Computed values

We ran DFT-PBE on orthorhombic Ta₂W₈Al₅ [#65] and found that its volume of the unit cell (30 atoms) is 472.2 Å³ and its volume per atom is 15.74 Å³.
When MnRuRhSb [F-43m] is calculated with DFT-r2SCAN, the unit cell volume is 242.7 Å³, the number of atoms in the cell is 16 and the volume per atom is 15.17 Å³.
We ran DFT-PBE on orthorhombic RbAlHf₂S₄O₂ [#65] and found that its cell volume V (Z = 2) is 418.2 Å³.
We ran DFT-r2SCAN on orthorhombic Bi₂TeO₆ [#64] and found that its cell volume V (36 atoms) is 483.5 Å³ and its volume per atom is 13.43 Å³.
When tetragonal CsRb₂TeF [#123] is calculated with SevenNet-l3i5 (machine-learned potential), the cell volume V (5 atoms) is 184.6 Å³.
When tetragonal CeThPt₂Sn₂ [#115] is calculated with DFT-r2SCAN, the unit cell volume (6 atoms) is 153.5 Å³.
When monoclinic lanthanum borate is calculated with DFT-HSE06, the unit cell volume is 128.6 Å³ and the number of atoms in the cell is 10.
We ran DFT-r2SCAN on tetragonal Na₃Li₉Ag₆BiSb₅ [#115] and found that its conventional cell volume (Z = 1) is 463.2 Å³ and its volume per atom is 19.30 Å³.
We ran MACE-MPA-0 (machine-learned potential) on trigonal Sr₅TaSb₃O₁₅ [#156] and found that its unit cell volume (Z = 1) is 333.5 Å³.
We ran MACE-MPA-0 (machine-learned potential) on orthorhombic IrNi₅CuPd [#71] and found that its volume of the unit cell (16 atoms) is 194.6 Å³.
When trigonal Cd₂Ga₂S₅ [#164] is calculated with r2SCAN+D3(BJ), the volume of the unit cell is 190.6 Å³ and the number of atoms in the cell is 9.
When orthorhombic V₁₈Si₁₈As₁₇Te [#35] is calculated with DFT-r2SCAN, the unit cell volume (Z = 2) is 1554 Å³ and the volume per atom is 14.39 Å³.
When SrMgZnSi2 [I-4m2] is calculated with PET-OMat-S (machine-learned potential), the cell volume V (Z = 2) is 210.2 Å³.
We ran GAM on ScCu4Sn [F-43m] and found that its conventional cell volume (Z = 4) is 372.8 Å³ and its volume per atom is 15.53 Å³.
When hexagonal KRh₂Sn [#194] is calculated with DFT-r2SCAN, the unit cell volume is 215.9 Å³ and the number of atoms in the cell is 8.
We ran PET-MAD-S 1.6 (machine-learned potential) on tetragonal ScBiSe [#129] and found that its cell volume V is 149.6 Å³ and its number of formula units Z is 2.
We ran DFT-r2SCAN on orthorhombic ZnSnAsP [#24] and found that its volume of the unit cell (Z = 4) is 382.4 Å³.
When CrFeIr2 [Pmmm] is calculated with TM (remark: doubtful: it relaxed to a cell whose proportions differ from the given one's by over 8%), the volume of the conventional unit cell is 51.40 Å³, the number of atoms in the cell is 4 and the volume per atom is 12.85 Å³.
We ran DFT-r2SCAN on orthorhombic NbMnIrNi [#47] and found that its unit cell volume (Z = 1) is 55.25 Å³.
We ran DFT (LDA) on cubic chromium metal (Cr) [#229] and found that its cell volume V (2 atoms) is 21.58 Å³.
When SnSi3O8 [Cmmm] is calculated with DFT-PBEsol, the unit-cell volume is 212.8 Å³ and the number of formula units Z is 2.
We ran PBEsol+D3(BJ) on cubic Na₃Li₅O₄ [#215] and found that its cell volume V is 122.6 Å³ and its number of formula units Z is 1.
When trigonal Ti₅NbN₆ [#164] is calculated with GFN1-xTB (tight binding), the unit cell volume is 102.5 Å³ and the number of formula units Z is 1.
When orthorhombic PaRuGa₂ [#63] is calculated with DFT-r2SCAN, the volume of the conventional unit cell (Z = 4) is 290.9 Å³ and the volume per atom is 18.18 Å³.